WSb₂O₆ (P1̄), Sn-for-Sb substitution, 2i, frac. coords. 0.38 0.92 0.33, growth conditions minimizing the defect's E_form by r2SCAN with HSE06 band edges -> charge-state 0 formation energy (EF at the VB maximum) 1.66 eV, charge-state -1 formation energy (EF at the VB maximum) 2.88 eV
BiAsSe₃ (P2₁/m), As vacancy defect, under the most favorable growth conditions for the defect by r2SCAN+rVV10 with HSE06 band edges (remark: By its imaginary polar vibration the perfect crystal would distort at 0 K, and these numbers are for the undistorted form) -> charge-state +1 formation energy (EF at the VB maximum) 0.10 eV, charge-state -1 formation energy (EF at the VB maximum) 0.77 eV, charge-state -3 formation energy (EF at the VB maximum) 1.07 eV
sulvanite (VCu₃S₄), H at an interstitial site, under the most favorable growth conditions for the defect by r2SCAN with HSE06 band edges -> charge-state +1 formation energy (EF at the VB maximum) 1.05 eV, charge-state 0 formation energy (EF at the VB maximum) 1.95 eV, charge-state -1 formation energy (EF at the VB maximum) 3.93 eV
AlGa₇P₈ (F4̄3m), Ga vacancy defect, Wyckoff 4a (0, 0, 0), at the chemical potential limit that most favors the defect by r2SCAN with HSE06 band edges (remark: further charges may be stable) -> charge-state 0 formation energy (EF at the VB maximum) 3.76 eV, charge-state -1 formation energy (EF at the VB maximum) 4.17 eV, charge-state -2 formation energy (EF at the VB maximum) 5.26 eV, charge-state -3 formation energy (EF at the VB maximum) 6.60 eV
alpha-PbO2-type GeO2 (Pbcn), Ge vacancy, in the growth that favours it most by r2SCAN with HSE06 band edges (remark: further charges may be stable) -> charge-state +1 formation energy (EF at the VB maximum) 6.98 eV, charge-state 0 formation energy (EF at the VB maximum) 8.59 eV, charge-state -1 formation energy (EF at the VB maximum) 10.41 eV, charge-state -2 formation energy (EF at the VB maximum) 12.54 eV, charge-state -3 formation energy (EF at the VB maximum) 14.76 eV, charge-state -4 formation energy (EF at the VB maximum) 17.71 eV
zircon scandium vanadate, Sc-on-vanadium antisite, under the most favorable growth conditions for the defect by r2SCAN with HSE06 band edges -> charge-state +4 formation energy (EF at the VB maximum) 0.49 eV, charge-state +3 formation energy (EF at the VB maximum) 0.56 eV, charge-state +2 formation energy (EF at the VB maximum) 1.84 eV, charge-state +1 formation energy (EF at the VB maximum) 2.95 eV, charge-state -2 formation energy (EF at the VB maximum) 8.27 eV
Te₂Se (P6₃mc), Se vacancy defect, under the most favorable growth conditions for the defect by r2SCAN+rVV10 with HSE06 band edges (remark: further charges may be stable) -> charge-state +2 formation energy (EF at the VB maximum) -0.26 eV, charge-state +1 formation energy (EF at the VB maximum) 0.36 eV, charge-state 0 formation energy (EF at the VB maximum) 0.93 eV
LiH (Fm-3m), Pm on Li's site, in the growth that favours it most by r2SCAN with HSE06 band edges -> charge-state +2 formation energy (EF at the VB maximum) -2.55 eV, charge-state +1 formation energy (EF at the VB maximum) 0.03 eV, charge-state 0 formation energy (EF at the VB maximum) 3.35 eV, charge-state -1 formation energy (EF at the VB maximum) 7.60 eV, charge-state -2 formation energy (EF at the VB maximum) 12.22 eV
Mo₂O₁₁P₂ (Pnma), Cu at an interstitial site, under the most favorable growth conditions for the defect by r2SCAN with HSE06 band edges (remark: further charges may be stable) -> charge-state +2 formation energy (EF at the VB maximum) -3.78 eV, charge-state +1 formation energy (EF at the VB maximum) -1.79 eV
Ca2Al2Sn2O9 (Pbcn), Mg on Al's site, in the growth that favours it most by r2SCAN with HSE06 band edges -> charge-state -1 formation energy (EF at the VB maximum) 3.85 eV
lithium orthogermanate (Li₄GeO₄) (Cmcm), N-for-O substitution, 8f site at (0, 0.2, 0.51), most favorable growth conditions for the defect by r2SCAN with HSE06 band edges -> charge-state +1 formation energy (EF at the VB maximum) 1.18 eV, charge-state 0 formation energy (EF at the VB maximum) 2.60 eV, charge-state -1 formation energy (EF at the VB maximum) 5.79 eV
Sb2S3 (C2/m), Mg on Sb's site, site 4i at 0.25 0 0.68, in the growth that favours it most by r2SCAN+rVV10 with HSE06 band edges -> charge-state +1 formation energy (EF at the VB maximum) 1.46 eV, charge-state 0 formation energy (EF at the VB maximum) 1.44 eV, charge-state -1 formation energy (EF at the VB maximum) 1.46 eV
alpha-germanium nitride, Ge vacancy defect, 6c site (0.09, 0.83, 0.3), in equilibrium with the host's decomposition products by r2SCAN with HSE06 band edges (remark: further charges may be stable) -> charge-state -4 formation energy (EF at the VB maximum) 17.93 eV
Bi₂Sr₄O₉ (P2₁/c), Pm-for-Sr substitution, Wyckoff position 4e at (0.16, 0.0, 0.67), chemical potentials fixed by the host's decomposition products by r2SCAN with HSE06 band edges (remark: further charges may be stable) -> charge-state +1 formation energy (EF at the VB maximum) -2.04 eV
Ti₄Lu₂O₁₁ (C2/c), Al-for-Ti substitution, 8f site at (0.03, 0.48, 0.4), most favorable growth conditions for the defect by r2SCAN with HSE06 band edges (remark: further charges may be stable) -> charge-state +2 formation energy (EF at the VB maximum) 0.36 eV, charge-state +1 formation energy (EF at the VB maximum) 1.20 eV, charge-state 0 formation energy (EF at the VB maximum) 1.87 eV, charge-state -1 formation energy (EF at the VB maximum) 3.00 eV
MgCu₂SiSeS₃ (Cm), F-for-S substitution, Wyckoff 2a (0.89, 0, 0.73), at the chemical potential limit that most favors the defect by r2SCAN with HSE06 band edges -> charge-state +1 formation energy (EF at the VB maximum) 0.89 eV, charge-state -1 formation energy (EF at the VB maximum) 4.08 eV
calcium scandate (CaSc₂O₄) (Cmcm), O vacancy defect, Wyckoff position 4c at (0, 0.45, 0.25), growth conditions giving the defect its lowest formation energy by r2SCAN with HSE06 band edges (remark: further charges may be stable) -> charge-state +2 formation energy (EF at the VB maximum) -6.42 eV, charge-state +1 formation energy (EF at the VB maximum) -3.44 eV, charge-state 0 formation energy (EF at the VB maximum) 0.90 eV
BaMoO4 (P21/m), F on O's site, site 2e at 0.36 0.25 0.01, in the growth that favours it most by r2SCAN with HSE06 band edges (remark: further charges may be stable) -> charge-state +1 formation energy (EF at the VB maximum) -2.46 eV, charge-state 0 formation energy (EF at the VB maximum) 1.58 eV, charge-state -1 formation energy (EF at the VB maximum) 6.70 eV
Cu₃PSe₂S₂ (Pmn2₁), S-on-Se antisite, Wyckoff 2a (0, 0.82, 0.13), at the chemical potential limit that most favors the defect by r2SCAN with HSE06 band edges (remark: further charges may be stable) -> charge-state 0 formation energy (EF at the VB maximum) -0.06 eV
AuSbO₃ (C2/m), Mg-for-Sb substitution, chemical potentials set by the host's decomposition products by r2SCAN with HSE06 band edges (remark: further charges may be stable; The perfect crystal gains by a distortion that a defect or a carrier set off in another calculation, so it is probably unstable at 0 K, and these numbers are for the undistorted form) -> charge-state 0 formation energy (EF at the VB maximum) 4.49 eV
PbB4O7 (Pmn21), interstitial O, in the growth that favours it most by r2SCAN with HSE06 band edges -> charge-state +2 formation energy (EF at the VB maximum) 2.91 eV, charge-state +1 formation energy (EF at the VB maximum) 3.34 eV, charge-state 0 formation energy (EF at the VB maximum) 4.20 eV, charge-state -2 formation energy (EF at the VB maximum) 10.34 eV
TlRe3Se4Cl2 (P-1), S on Cl's site, site 2i at 0.08 0.92 0.24, in the growth that favours it most by r2SCAN+rVV10 with HSE06 band edges -> charge-state -1 formation energy (EF at the VB maximum) 1.96 eV
magnesium sulfide (MgS) (F4̄3m), O-for-S substitution, under the most favorable growth conditions for the defect by r2SCAN with HSE06 band edges -> charge-state +1 formation energy (EF at the VB maximum) 0.80 eV, charge-state 0 formation energy (EF at the VB maximum) 1.21 eV, charge-state -1 formation energy (EF at the VB maximum) 6.09 eV
TiZnSr₂S₅ (Cmc2₁), S vacancy defect, Wyckoff 4a (0, 0.28, 0.04), at the chemical potential limit that most favors the defect by r2SCAN with HSE06 band edges (remark: further charges may be stable; By its imaginary polar vibration the perfect crystal would distort at 0 K, and these numbers are for the undistorted form) -> charge-state +2 formation energy (EF at the VB maximum) -1.19 eV, charge-state +1 formation energy (EF at the VB maximum) -0.28 eV